Calculated properties

## ScMoO<sub>2</sub> [C2/c, #15]
r2SCAN+U+rVV10 results
conventional cell volume: 221.4 Å³
number of atoms in the cell: 16

## Ni2AuIn2 [P3m1]
r2SCAN results
unit cell volume: 84.24 Å³
number of formula units Z: 1

## L10 TiAl
MEAM (force field) results
unit cell volume: 33.10 Å³
number of atoms in the cell: 2
volume per atom: 16.55 Å³

## KCoMnAs<sub>2</sub> [I-4m2, #119]
PET-OMat-S (machine-learned potential) results
volume of the conventional unit cell (Z = 2): 206.5 Å³

## Ca<sub>4</sub>Nb<sub>2</sub>S<sub>9</sub> [P6<sub>3</sub>/m, #176]
PBEsol results
unit cell volume: 715.1 Å³
number of atoms in the cell: 30

## Hf5Zn [P4/mmm]
MACE-MPA-0 (machine-learned potential) results
unit-cell volume (Z = 1): 125.7 Å³
volume per atom: 20.94 Å³

## InGa5Se5S [Cm]
HSE06+D3(BJ) results
conventional cell volume: 571.6 Å³
number of formula units Z: 2

## TaWSi<sub>4</sub> [Cmmm, #65]
r2SCAN results
unit-cell volume: 167.2 Å³
number of atoms in the cell: 12

## Rh<sub>2</sub>Pt<sub>7</sub> [P-31m, #162]
HSE06 results
unit cell volume: 133.1 Å³
number of atoms in the cell: 9

## Ta2NbSi9C12 [P31m]
SevenNet-l3i5 (machine-learned potential) results
conventional cell volume (24 atoms): 272.3 Å³
volume per atom: 11.35 Å³

## HfSeS [P3m1, #156]
r2SCAN+rVV10 results
cell volume V: 71.34 Å³
number of atoms in the cell: 3

## rorisite (CaFCl) [P4/nmm]
PET-MAD-S 1.6 (machine-learned potential) results
volume of the unit cell (Z = 2): 103.0 Å³
volume per atom: 17.17 Å³

## Mn<sub>2</sub>MoO<sub>5</sub> [I4<sub>1</sub>/amd, #141]
r2SCAN+U+rVV10 results
unit cell volume (Z = 4): 448.6 Å³

## Nb<sub>5</sub>C<sub>2</sub>N<sub>3</sub> [R-3m, #166]
MACE-MPA-0 (machine-learned potential) results
unit-cell volume (hexagonal axes): 335.3 Å³
number of atoms in the cell: 30

## AlCr<sub>4</sub>Se<sub>8</sub> [F-43m, #216]
r2SCAN results
unit cell volume (52 atoms): 1128 Å³

## WFe6Al5 [Cmmm]
r2SCAN results
conventional cell volume: 292.3 Å³
number of atoms in the cell: 24